Calculated properties

WBa3O6 in Fm-3m | HSE06 hybrid DFT | volume of the conventional unit cell (Z = 4): 690.1 Å³ | volume per atom: 17.25 Å³
SnNiCu in P-62m | MACE-MPA-0 (machine-learned potential) | volume of the conventional unit cell (9 atoms): 135.5 Å³